Calculated properties

r2SCAN run on Ba2Cu2P2Te2O13 (C2/c), neutral V_Ba, Ba-rich finished: unrelaxed formation energy = 11.08 eV, change of net moment = 2 μB